First-principles data

| crystal | space group | theory | energy separation between the two highest valence bands [eV] |
|---|---|---|---|
| ZnCdBa₂O₂Se₂ | P3m1, trigonal | r2SCAN | 0.00 |
| KAsBr4 | C2/c | r²SCAN+rVV10 | 0.24 |
| CdRb₄Br₆ | R3̄c, rhombohedral | r²SCAN+rVV10 | 0.00 |
| Cs3ScAs2 | Ibam | r²SCAN+rVV10 | 0.29 |